Calculations on Ba6IrAu (C2/m) with r²SCAN yield a unit cell volume of 827.8 Å³ and a number of formula units Z of 2.